tetragonal Mg4 Pd2 Y1 [P42/mnm] / DFT-r2SCAN / closest Mg–Pd contact distance: 2.72 Å / closest Y–Pd contact distance: 2.97 Å
Ti2NbCu2Zn2 [C2/m] / DFT-r2SCAN / smallest copper–copper separation d_min: 2.47 Å / closest Cu–Zn contact distance: 2.55 Å / closest Ti–Cu contact distance: 2.58 Å / closest Nb–Cu contact distance: 2.67 Å